CoFeTa4O12 (Cmmm) (T/K = 600) was studied in r2SCAN+U, where its cubic-to-harmonic force ratio in percent at classical thermal displacements equals 20, its 4ph percentage of the scattering rate of heat-carrying modes equals 21 and its coherence contribution to lattice thermal conductivity in percent equals 27.
Within r²SCAN, yttrium disulfide (P21/c) (T/K = 300) is found to have a cubic-to-harmonic force ratio in percent at classical thermal displacements of 15, a 4ph percentage of the scattering rate of heat-carrying modes of 6 and a coherence contribution to lattice thermal conductivity in percent of 8.
Within r²SCAN, V2Fe3Ge2 (R3m) (at 300 K) is found to have a cubic-to-harmonic force ratio in percent at classical thermal displacements of 12, a 4ph percentage of the scattering rate of heat-carrying modes of 3 and a coherence contribution to lattice thermal conductivity in percent of 1.
Within r²SCAN, CoNi3Si8 (Pm-3m) (T/K = 300) is found to have a cubic-to-harmonic force ratio in percent at classical thermal displacements of 14, a 4ph percentage of the scattering rate of heat-carrying modes of 5 and a coherence contribution to lattice thermal conductivity in percent of 2.
Within r2SCAN+U, NiCo2SiO4 (Cm) (T/K = 600) is found to have a cubic-to-harmonic force ratio in percent at classical thermal displacements of 25, a 4ph percentage of the scattering rate of heat-carrying modes of 14 and a coherence contribution to lattice thermal conductivity in percent of 9.
AlCrS3 (Cmc21) (T/K = 600) was studied in r2SCAN+rVV10, where its cubic-to-harmonic force ratio in percent at classical thermal displacements equals 22, its 4ph percentage of the scattering rate of heat-carrying modes equals 9 and its coherence contribution to lattice thermal conductivity in percent equals 1.
wurtzite magnesium oxide (T/K = 600) was studied in r²SCAN, where its cubic-to-harmonic force ratio in percent at classical thermal displacements equals 24, its 4ph percentage of the scattering rate of heat-carrying modes equals 10 and its coherence contribution to lattice thermal conductivity in percent equals 0.00.
Within r²SCAN, La2CuZnAs2O2 (P-4m2) (T/K = 600) is found to have a cubic-to-harmonic force ratio in percent at classical thermal displacements of 25, a 4ph percentage of the scattering rate of heat-carrying modes of 19 and a coherence contribution to lattice thermal conductivity in percent of 6.
MnTa2S6 (C2/m) (at 600 K) was studied in r2SCAN+rVV10, where its cubic-to-harmonic force ratio in percent at classical thermal displacements equals 20, its 4ph percentage of the scattering rate of heat-carrying modes equals 7 and its coherence contribution to lattice thermal conductivity in percent equals 2.
Within r²SCAN, magnesium nitride (P63/mmc) (T/K = 600) is found to have a cubic-to-harmonic force ratio in percent at classical thermal displacements of 22, a 4ph percentage of the scattering rate of heat-carrying modes of 10 and a coherence contribution to lattice thermal conductivity in percent of 13.
Within r²SCAN, Na2Mg2P3O9N (P213) (at 300 K) is found to have a cubic-to-harmonic force ratio in percent at classical thermal displacements of 13, a 4ph percentage of the scattering rate of heat-carrying modes of 15 and a coherence contribution to lattice thermal conductivity in percent of 26.
Within r²SCAN, NaY3SiS7 (P63) (T/K = 600) is found to have a cubic-to-harmonic force ratio in percent at classical thermal displacements of 22, a 4ph percentage of the scattering rate of heat-carrying modes of 11 and a coherence contribution to lattice thermal conductivity in percent of 32.